DFT results

compound; symmetry; functional; remark; spin magnetic moment of Fe [μ_B]
K₂FeGe₃Se₈; P2₁; revPBE; it relaxed far from the starting structure; 3.19